Calculated properties

HSE gives trigonal Li2Ta2SeS3 (P3m1, no. 156) a volume of the conventional unit cell of 127.9 Å³ and a number of formula units Z of 1. PET-OMat-S+D3(BJ) (machine-learned potential) predicts that zinc-blende cadmium(II) telluride has a cell volume of 277.9 Å³ and a number of atoms in the cell of 8. GGA-PBEsol gives Hf2Ti2AlN3 (P-3m1) a unit-cell volume (16 atoms) of 196.2 Å³. r²SCAN gives tetragonal MgCdS2 (P4/mmm, no. 123) a unit cell volume of 76.56 Å³ and a number of atoms in the cell of 4. LDA predicts that trigonal GaAl3N3As (P3m1, no. 156) has a cell volume (Z = 1) of 103.3 Å³ and a volume per atom of 12.91 Å³. HSE gives trigonal Ti6As (P-31m, no. 162) a unit cell volume (7 atoms) of 128.3 Å³. r²SCAN gives NiZnSn2 (P-3m1) a cell volume (Z = 1) of 76.01 Å³ and a volume per atom of 19.00 Å³. r²SCAN+rVV10 predicts that KAuPuSe3 (Cmcm) has a cell volume V (Z = 4) of 640.6 Å³.